DFT results

HgAl4O7 [C2/c] | DFT (r2SCAN) | energy of formation -2.76 eV per atom
cubic YbP [No. 225] | rev-vdW-DF2 | energy of formation -1.26 eV per atom
orthorhombic ScCoRu [No. 74] | DFT (PBEsol) | energy of formation -0.36 eV per atom
Mn2FeN2 [I4/mmm] | DFT (r2SCAN) | energy of formation -0.46 eV per atom
NaSCN·2H2O [P-1] | r²SCAN+rVV10 | energy of formation -0.82 eV per atom
hexagonal AsSeBr [No. 186] | rMS-RPBEl (remark: doubtful: it includes the strain energy of another functional's geometry) | energy of formation -0.17 eV per atom
cubic LaPd$_{3}$O$_{4}$ [No. 223] | DFT (r2SCAN) | energy of formation -1.54 eV per atom
tetragonal MgMnGe [No. 129] | DFT (r2SCAN) | energy of formation -0.31 eV per atom
orthorhombic WNiPt [No. 44] | DFT (r2SCAN) | energy of formation -0.21 eV per atom
trigonal NbPt$_{2}$Se$_{3}$Te$_{3}$ [No. 156] | BEEF-vdW | energy of formation -0.34 eV per atom
tetragonal ZrNbN [No. 129] | hybrid DFT (HSE06) | energy of formation -1.23 eV per atom
tetragonal WAs$_{2}$ [No. 140] | DFT (r2SCAN) | energy of formation 0.15 eV per atom
orthorhombic ordered Zr$_{0.5}$Ti$_{2.5}$Nb [No. 42] | DFT (r2SCAN) | energy of formation 0.09 eV per atom
monoclinic Hg$_{3}$Zn$_{3}$Se$_{4}$Te$_{2}$ [No. 8] | r²SCAN+D3(BJ) | energy of formation -0.43 eV per atom
Bi3Fe5O12 [R3c] | r²SCAN+U | energy of formation -1.50 eV per atom
monoclinic Y$_{4}$CNSe$_{2}$ [No. 10] | DFT (r2SCAN) | energy of formation -1.70 eV per atom
trigonal KCoSbF$_{6}$ [No. 143] | r²SCAN+U | energy of formation -2.55 eV per atom
tetragonal Ru$_{2}$AlAs [No. 123] | DFT (r2SCAN) | energy of formation -0.41 eV per atom
CrSbS4 [C2/m] | r²SCAN+rVV10 | energy of formation -0.57 eV per atom
Tl2PdCl3Br [Amm2] | vdW-DF3-opt2 | energy of formation -0.91 eV per atom
tetragonal La$_{2}$Pt$_{4}$Sb$_{3}$As [No. 115] | DFT (r2SCAN) | energy of formation -0.99 eV per atom
monoclinic CsBaP$_{3}$ [No. 12] | r²SCAN+rVV10 | energy of formation -0.84 eV per atom
rhombohedral CuNiGe$_{4}$ [No. 166] | hybrid DFT (HSE06) | energy of formation 0.03 eV per atom
orthorhombic Mg$_{2}$Au [No. 62] | DFT (r2SCAN) | energy of formation -0.52 eV per atom
Gd2TeS2 [P-3m1] | r²SCAN+rVV10 | energy of formation -2.14 eV per atom
PbCd3Si2O9 [P21/c] | DFT (r2SCAN) | energy of formation -1.95 eV per atom
CuAtO3(OH) [Pnma] | r²SCAN+U | energy of formation -0.70 eV per atom
monoclinic Sr$_{2}$AmSbO$_{6}$ [No. 14] | DFT (r2SCAN) | energy of formation -2.73 eV per atom
alpha-ThC$_{2}$ | BEEF-vdW, with its ensemble's spread | energy of formation -0.30 eV per atom [experimental value: formation enthalpy -117.2 kJ/mol (monoclinic, 298 K)]
FeF4 [C2/c] | r²SCAN+U | energy of formation -2.08 eV per atom
tetragonal HfTaGa$_{6}$ [No. 123] | DFT (r2SCAN) | energy of formation -0.32 eV per atom
V2MoAl [P42/mmc] | DFT (r2SCAN) | energy of formation -0.20 eV per atom